At the DFT-LDA level, NbRuCuAl (F-43m) shows an incompressibility of 215 GPa.
According to r²SCAN, ScHf3N (Pmn21) has an incompressibility of 120 GPa.
At the r²SCAN level, ZnTa2O6 (C2/m) shows an incompressibility of 130 GPa.
At the r2SCAN+U level, HfNi2O5 (R32) shows an incompressibility of 130 GPa.
At the r2SCAN+rVV10 level, C6H11ClNO2Rh (P-1) shows an incompressibility of 10 GPa.
According to r²SCAN, Zn2NbHf (P4/mmm) has an incompressibility of 135 GPa.
At the MACE-MPA-0 (machine-learned potential) level, In2SbAs (P4/nmm) (2 + 2 superlattice) shows an incompressibility of 52 GPa.
According to r²SCAN, CrCaGe3 (P6_3/mmc) has an incompressibility of 71 GPa.